DFT results

Formula	Space group	Case	experiment	Theory	Remark	Result
Nb3Mn3ZnSi2	P-62m	-	-	r2SCAN	-	shear modulus G 96 GPa; E-modulus 236 GPa
C$_9$H$_7$FO$_2$S	P-1, #2	-	-	r2SCAN+rVV10	-	shear modulus G 5.0 GPa; E-modulus 13.4 GPa; Poisson's coefficient ν 0.33; D$_{calc}$ 1.61 g cm⁻³; bulk modulus (K) 12.4 GPa; universal anisotropic index 6.6
Cu$_3$VS$_3$Se	R3m, #160	+1.5% uniaxial strain along [11-20], other dimensions held	-	PET-OMat-S (machine-learned potential)	-	E$_{strain}$ 0.999 meV per atom; axial stress under uniaxial loading (tensile positive) 1.068 GPa
MgHfNi$_2$Bi$_2$	I-42d, #122	p-type transport	-	r2SCAN+SOC	The undoped crystal's own electrons and holes change the coefficient by 10 μV/K or more up to 10¹⁸ per cm³ at 300 K, up to 10¹⁹ at 600 K and up to 10²⁰ at 900 K, and the second set's often at heavier doping and lower temperature too. Those values hang on the gap, and on giving electrons and holes the same relaxation time. HSE06 gives these bands a gap of 0.26 eV	maximum PF/τ at 300 K 5.6 ×10¹⁰ W/(m K² s); maximum PF/τ at 600 K 19 ×10¹⁰ W/(m K² s); maximum PF/τ at 900 K 40 ×10¹⁰ W/(m K² s)
InS	Pnnm	-	-	r2SCAN	-	per-axis rms displacement of In atoms from equilibrium at 0 K 0.043 Å; per-axis rms displacement of S atoms from equilibrium at 0 K 0.053 Å
LaAu$_2$GaSi	P4/nmm, #129	-	-	PET-MAD-S 1.6 (machine-learned potential)	-	E$_{form}$ -0.75 eV atom⁻¹
PdPtTeO$_6$	P-31c, #163	-	-	r2SCAN	-	V$_{zz}$(Te) 8.23 ×10²¹ V/m²; tellurium electric field gradient (EFG) asymmetry parameter 0.00; V$_{zz}$(O) -15.4 ×10²¹ V/m²; oxygen electric field gradient (EFG) asymmetry parameter 0.23; O quadrupolar coupling magnitude 9.54 MHz; highest-frequency O NQR line 2.83 MHz
amorphous Hf-La-O-N (cation ratio Hf:La = 70:30, N/(N+O) = 0.31)	-	-	-	r2SCAN+rVV10	a learned potential made the glass	average Z*(Hf) 4.68 e; average Z*(La) 4.29 e; average Z*(N) -3.22 e; average Z*(O) -2.67 e
LiPN2	P43212	-	-	HSE06	-	calculated smallest direct band-gap energy E$_g$,dir 5.92 eV; calculated E$_{gap}$ with SO coupling 5.83 eV
Ba$_3$Ir$_4$Ge$_4$	I-43m, #217	-	-	r2SCAN	-	V$_{zz}$(Ba) -29.6 ×10²¹ V/m²; barium electric field gradient (EFG) asymmetry parameter 0.00; Ba quadrupolar coupling magnitude 169 MHz; highest-frequency Ba NQR line 84.4 MHz; V$_{zz}$(Ge) -8.68 ×10²¹ V/m²; germanium electric field gradient (EFG) asymmetry parameter 0.00
fcc Cu (100)/tetragonal Ba$_2$CaWO$_6$ (001) stack	-	-	-	r2SCAN+rVV10	this method failed a lab check: work of separation	ideal work of separation 1.14 J m-2
GaBiS	C2/m, #12	+1% biaxial strain in the (100) plane, other dimensions held	-	HSE06+D3	-	calculated band gap E$_g$ 0.81 eV
FeP$_4$	P2$_1$/c, #14	-	FeP4 (monoclinic, P21/c): density = 4.13 g/cm³ (298 K, X-ray density)	r2SCAN	-	convex hull distance ΔE$_{hull}$ 66 meV per atom; cohesive energy of the solid 3.93 eV atom⁻¹; D$_{calc}$ 4.18 g cm⁻³
Ti$_5$NbCo$_6$	Immm, #71	-	-	r2SCAN	-	Fermi-level density of states 0.68 per eV per atom
K$_4$Y$_3$NpS$_8$	R-3m, #166	-	-	r2SCAN+rVV10	-	net magnetization 0.25 μB per atom
C$_5$H$_6$Br$_2$S$_5$	P-1, #2	-	-	r2SCAN+rVV10	-	C 2p PDOS per atom integrated over occupied states 3.2; H 1s PDOS per atom integrated over occupied states 0.6; hydrogen 1s band centre (filled states only, valence band top at zero) -5.52 eV; S 3p PDOS per atom integrated over occupied states 3.8; Br 4p PDOS per atom integrated over occupied states 5.3; bromine 4p band centre (filled states only, valence band top at zero) -2.02 eV
TlAgThCl$_6$	P-31c, #163	-	-	r2SCAN+rVV10	-	calculated minimum direct band gap with spin-orbit coupling 3.54 eV
Au$_5$Bi$_6$	C2/m, #12	-	-	r2SCAN+rVV10	-	bandwidth of hyperbolic dispersion 0.00 eV; average interband ε₂ between 800 and 2500 nm 74
Na2NpGeO6	P42/m	-	-	r2SCAN+U	-	Ge 4p PDOS per atom integrated over occupied states 1.0; germanium 4p band centre (filled states only, valence band top at zero) -3.53 eV; O 2p PDOS per atom integrated over occupied states 4.7; oxygen 2p band centre (filled states only, valence band top at zero) -2.14 eV
LaPtSiN	P4/nmm	-	-	HSE06	-	calculated band gap E$_g$ 0.00 eV
Pt$_5$SnP	P4/mmm, #123	-	-	r2SCAN	-	calculated band gap E$_g$ 0.00 eV
LaGeAl$_3$	I4mm, #107	-	-	PET-MAD-S 1.6 (machine-learned potential)	-	E$_{form}$ -0.46 eV atom⁻¹
YInGa	P3m1, #156	on the lattice of LaInGa	-	r2SCAN	-	DOS near E$_F$ (about ±0.2 eV) 0.413 states/eV per atom; average Fermi velocity 6.114 10⁵ m/s
BaCaHgSb$_2$	Cmc2$_1$, #36	-	-	r2SCAN+rVV10	-	Ca quadrupolar coupling magnitude 1.19 MHz; highest-frequency Ca NQR line 0.253 MHz